Simulation summary

HSE03 predicts that RuHfPb2O6 (I4/m) (remark: another spin order may be lower) has a total spin moment of 2.0 μB per formula unit.

PBEsol gives VCr2CdO6 (R3) (remark: another spin order may be lower) a magnetic moment of 7.0 μB/formula unit.